## tetragonal La2Pd3PtGa4 [#115]
r2SCAN results
orbital-resolved DOS at E_F for La 5d (eV⁻¹ per La atom): 0.92
orbital-resolved DOS at E_F for La 4f (eV⁻¹ per La atom): 0.10
orbital-resolved DOS at E_F for Pd 4d (eV⁻¹ per Pd atom): 0.24
orbital-resolved DOS at E_F for Pt 5d (eV⁻¹ per Pt atom): 0.39
orbital-resolved DOS at E_F for Ga 4s (eV⁻¹ per Ga atom): 0.055
orbital-resolved DOS at E_F for Ga 4p (eV⁻¹ per Ga atom): 0.66